BaAl2Te4 (space group P4/nbm), (100) surface, 8.4 Å film; HSE06; surface ionization potential (IP) 6.11 eV
Rb<sub>2</sub>SrSnTe<sub>4</sub> (space group I-42m), (001) surface plane, 11.9 Å thin film; EV93; surface ionization potential (IP) 4.77 eV